Compound & Symmetry & Method & Remark & Formation energy [eV atom⁻¹] \\
\hline
Bi4Ge3O12 & I-43d & revPBE & - & -1.3 \\
monoclinic KCu$_4$AsS$_4$ & P2$_1$, No. 4 & PBE+D3 & - & -0.4 \\
orthorhombic ordered Cs$_{0.25}$K$_{0.75}$Cl & Cmmm, No. 65 & hybrid DFT (HSE06) & - & -2.1 \\
hexagonal La$_6$Ni$_4$RuAl$_3$Sn & P-6m2, No. 187 & DFT (r2SCAN) & - & -0.5 \\
tetragonal ZrAg$_5$ & P4/mmm, No. 123 & MACE-MPA-0 (machine-learned potential) & - & 0.0 \\
cubic PdRhIn$_2$ & Fm-3m, No. 225 & DFT (LDA) & - & -0.5 \\
tetragonal GdRhSi$_3$ & I4mm, No. 107 & DFT (r2SCAN) & - & -0.8 \\
Be2Zn5S4Se3 & R3m & hybrid DFT (HSE06) & - & -0.9 \\
tetragonal WRh$_4$Pt$_4$ & I4/mmm, No. 139 & DFT (r2SCAN) & - & -0.2 \\
YbPo & Fm-3m & DFT (r2SCAN) & - & -1.5 \\
monoclinic CaThBr$_6$ & C2/m, No. 12 & optB86b-vdW & doubtful: it includes the strain energy of another functional's geometry & -2.1 \\
SrCuCl4 & I4/mcm & DFT (r2SCAN) & not the ground state & -1.8 \\
triclinic C$_{13}$H$_{17}$N$_5$OS$_2$Zn & P-1, No. 2 & r²SCAN+rVV10 & - & -0.1 \\
monoclinic Al$_2$VO$_5$ & C2/c, No. 15 & DFT (r2SCAN) & - & -3.0 \\
triclinic AgHg(BF$_4$)F$_2$ & P1, No. 1 & r²SCAN+rVV10 & - & -2.2 \\
tetragonal ordered Zr$_{0.2}$Ti$_{0.8}$Fe & P4/mmm, No. 123 & DFT (PBEsol) & - & -0.4 \\
Lu4Cu3ZnSn4 & P3m1 & DFT (r2SCAN) & - & -0.6 \\
trigonal Ga$_3$AlP$_2$Sb$_2$ & P3m1, No. 156 & DFT (LDA) & doubtful: it includes the strain energy of another functional's geometry & -0.2 \\
tetragonal Ba$_4$GeAs$_4$ & P4$_2$/nmc, No. 137 & r²SCAN+rVV10 & - & -1.2 \\
Ti3Ta2MoB4 & Amm2 & DFT (r2SCAN) & - & -0.7 \\
orthorhombic ZnNiZrO$_5$ & P2$_1$2$_1$2$_1$, No. 19 & r²SCAN+U & - & -2.1 \\
trigonal BaCaZn$_2$Sn$_2$ & P-3m1, No. 164 & DFT (r2SCAN) & - & -0.6 \\
orthorhombic Cu$_2$MnS$_3$ & Cmc2$_1$, No. 36 & DFT (r2SCAN) & - & -0.5 \\
Ca3Hf2ZrSb6 & Cm & DFT (r2SCAN) & - & -0.9 \\